{"compound": "TiRh2", "space_group": "Cmmm", "method": "r²SCAN", "E above hull [meV per atom]": 28, "cohesive energy of the solid [eV/atom]": 5.95, "Fermi-level density of states [per eV per atom]": 0.67, "band value of the electronic specific heat coefficient [mJ/(mol K²)]": 4.71, "crystallographic density Dx [g/cm3]": 9.87}
{"compound": "Ba2PdOsO6", "space_group": "C2/m", "method": "r²SCAN", "E above hull [meV per atom]": 47, "cohesive energy of the solid [eV/atom]": 5.21, "Fermi-level density of states [per eV per atom]": 0.06, "band value of the electronic specific heat coefficient [mJ/(mol K²)]": 1.4, "crystallographic density Dx [g/cm3]": 7.52, "E_form (SOC) [eV/atom]": -1.882}
{"compound": "Ba4Zn2Si21", "space_group": "Ama2", "method": "r²SCAN", "E above hull [meV per atom]": 5, "cohesive energy of the solid [eV/atom]": 4.26, "Fermi-level density of states [per eV per atom]": 0.46, "band value of the electronic specific heat coefficient [mJ/(mol K²)]": 28.9, "crystallographic density Dx [g/cm3]": 3.75}
{"compound": "Mg8Zn2In", "space_group": "Immm", "method": "r²SCAN", "E above hull [meV per atom]": 32, "cohesive energy of the solid [eV/atom]": 1.78, "Fermi-level density of states [per eV per atom]": 0.31, "band value of the electronic specific heat coefficient [mJ/(mol K²)]": 8.0, "crystallographic density Dx [g/cm3]": 3.19}
{"compound": "Ba2Sr2Pt", "space_group": "P4/mmm", "method": "r²SCAN", "E above hull [meV per atom]": 35, "cohesive energy of the solid [eV/atom]": 3.11, "Fermi-level density of states [per eV per atom]": 0.72, "band value of the electronic specific heat coefficient [mJ/(mol K²)]": 8.45, "crystallographic density Dx [g/cm3]": 4.39, "E_form (SOC) [eV/atom]": -0.407}
{"compound": "SrPa2Cl11", "space_group": "I4/mcm", "method": "r²SCAN+rVV10", "E above hull [meV per atom]": 88, "cohesive energy of the solid [eV/atom]": 4.44, "Fermi-level density of states [per eV per atom]": 0.80, "band value of the electronic specific heat coefficient [mJ/(mol K²)]": 26.3, "crystallographic density Dx [g/cm3]": 3.36, "E_form (SOC) [eV/atom]": -2.293}
{"compound": "SrCaZnAl", "space_group": "Amm2", "method": "r²SCAN", "E above hull [meV per atom]": 57, "cohesive energy of the solid [eV/atom]": 2.45, "Fermi-level density of states [per eV per atom]": 0.57, "band value of the electronic specific heat coefficient [mJ/(mol K²)]": 5.40, "crystallographic density Dx [g/cm3]": 3.04}
{"compound": "Ti2PdCu", "space_group": "P4/mmm", "method": "r²SCAN", "E above hull [meV per atom]": 72, "cohesive energy of the solid [eV/atom]": 4.65, "Fermi-level density of states [per eV per atom]": 0.78, "band value of the electronic specific heat coefficient [mJ/(mol K²)]": 7.36, "crystallographic density Dx [g/cm3]": 7.46}
{"compound": "Hf2Co6B", "space_group": "P4/mmm", "method": "r²SCAN", "E above hull [meV per atom]": 117, "cohesive energy of the solid [eV/atom]": 5.48, "Fermi-level density of states [per eV per atom]": 0.33, "band value of the electronic specific heat coefficient [mJ/(mol K²)]": 7.02, "crystallographic density Dx [g/cm3]": 11.29, "E_form (SOC) [eV/atom]": -0.237}
{"compound": "La4P3Cl", "space_group": "Cmmm", "method": "r²SCAN+rVV10", "E above hull [meV per atom]": 0.0, "cohesive energy of the solid [eV/atom]": 5.57, "Fermi-level density of states [per eV per atom]": 0.37, "band value of the electronic specific heat coefficient [mJ/(mol K²)]": 6.96, "crystallographic density Dx [g/cm3]": 5.25}
{"compound": "RhPd2AuIn4", "space_group": "R-3m", "method": "r²SCAN", "E above hull [meV per atom]": 58, "cohesive energy of the solid [eV/atom]": 3.76, "Fermi-level density of states [per eV per atom]": 0.43, "band value of the electronic specific heat coefficient [mJ/(mol K²)]": 8.16, "crystallographic density Dx [g/cm3]": 11.36, "E_form (SOC) [eV/atom]": -0.428}
{"compound": "LaCo4Ge2", "space_group": "P42/mnm", "method": "r²SCAN", "E above hull [meV per atom]": 180, "cohesive energy of the solid [eV/atom]": 4.57, "Fermi-level density of states [per eV per atom]": 0.61, "band value of the electronic specific heat coefficient [mJ/(mol K²)]": 10.08, "crystallographic density Dx [g/cm3]": 8.03}
{"compound": "SrPd4Sn4", "space_group": "I4/m", "method": "r²SCAN", "E above hull [meV per atom]": 94, "cohesive energy of the solid [eV/atom]": 4.02, "Fermi-level density of states [per eV per atom]": 0.18, "band value of the electronic specific heat coefficient [mJ/(mol K²)]": 3.87, "crystallographic density Dx [g/cm3]": 7.68, "E_form (SOC) [eV/atom]": -0.539}
{"compound": "SrMg5In2", "space_group": "Immm", "method": "r²SCAN", "E above hull [meV per atom]": 18, "cohesive energy of the solid [eV/atom]": 2.11, "Fermi-level density of states [per eV per atom]": 0.35, "band value of the electronic specific heat coefficient [mJ/(mol K²)]": 6.64, "crystallographic density Dx [g/cm3]": 3.42}
{"compound": "CaRhP", "space_group": "I41md", "method": "r²SCAN", "E above hull [meV per atom]": 34, "cohesive energy of the solid [eV/atom]": 4.76, "Fermi-level density of states [per eV per atom]": 0.50, "band value of the electronic specific heat coefficient [mJ/(mol K²)]": 3.54, "crystallographic density Dx [g/cm3]": 5.06}
{"compound": "Ca2Cu3AuAl4", "space_group": "P-4m2", "method": "r²SCAN", "E above hull [meV per atom]": 97, "cohesive energy of the solid [eV/atom]": 3.73, "Fermi-level density of states [per eV per atom]": 0.43, "band value of the electronic specific heat coefficient [mJ/(mol K²)]": 10.2, "crystallographic density Dx [g/cm3]": 5.22, "E_form (SOC) [eV/atom]": -0.378}
{"compound": "KLiS5", "space_group": "P-1", "method": "r²SCAN+rVV10", "E above hull [meV per atom]": 72, "cohesive energy of the solid [eV/atom]": 3.17, "Fermi-level density of states [per eV per atom]": 0.08, "band value of the electronic specific heat coefficient [mJ/(mol K²)]": 1.33, "crystallographic density Dx [g/cm3]": 2.13}
{"compound": "MoCrRh2", "space_group": "I4/mmm", "method": "r²SCAN", "E above hull [meV per atom]": 80, "cohesive energy of the solid [eV/atom]": 5.11, "Fermi-level density of states [per eV per atom]": 0.88, "band value of the electronic specific heat coefficient [mJ/(mol K²)]": 8.28, "crystallographic density Dx [g/cm3]": 10.54}
{"compound": "ZrNb2Al", "space_group": "P4/mmm", "method": "r²SCAN", "E above hull [meV per atom]": 95, "cohesive energy of the solid [eV/atom]": 5.73, "Fermi-level density of states [per eV per atom]": 0.97, "band value of the electronic specific heat coefficient [mJ/(mol K²)]": 9.16, "crystallographic density Dx [g/cm3]": 6.78}
{"compound": "ordered MnFe2Ge0.5Si0.5", "space_group": "P-4m2", "method": "r²SCAN", "E above hull [meV per atom]": 73, "cohesive energy of the solid [eV/atom]": 4.33, "Fermi-level density of states [per eV per atom]": 0.59, "band value of the electronic specific heat coefficient [mJ/(mol K²)]": 5.56, "crystallographic density Dx [g/cm3]": 7.51}
{"compound": "Ag4Au7Ga", "space_group": "P-1", "method": "r²SCAN", "E above hull [meV per atom]": 73, "cohesive energy of the solid [eV/atom]": 3.21, "Fermi-level density of states [per eV per atom]": 0.24, "band value of the electronic specific heat coefficient [mJ/(mol K²)]": 7.0, "crystallographic density Dx [g/cm3]": 14.07, "E_form (SOC) [eV/atom]": -0.025}
{"compound": "Ta14Al", "space_group": "P42/mnm", "method": "r²SCAN", "E above hull [meV per atom]": 31, "cohesive energy of the solid [eV/atom]": 7.70, "Fermi-level density of states [per eV per atom]": 0.70, "band value of the electronic specific heat coefficient [mJ/(mol K²)]": 24.8, "crystallographic density Dx [g/cm3]": 15.59, "E_form (SOC) [eV/atom]": -0.044}
{"compound": "ScFe4Ga8", "space_group": "I4/mmm", "method": "r²SCAN", "E above hull [meV per atom]": 38, "cohesive energy of the solid [eV/atom]": 3.71, "Fermi-level density of states [per eV per atom]": 0.46, "band value of the electronic specific heat coefficient [mJ/(mol K²)]": 14.3, "crystallographic density Dx [g/cm3]": 7.32}
{"compound": "Sr2Pd3PtSn4", "space_group": "P-4m2", "method": "r²SCAN", "E above hull [meV per atom]": 11, "cohesive energy of the solid [eV/atom]": 4.23, "Fermi-level density of states [per eV per atom]": 0.44, "band value of the electronic specific heat coefficient [mJ/(mol K²)]": 10.4, "crystallographic density Dx [g/cm3]": 8.32, "E_form (SOC) [eV/atom]": -0.757}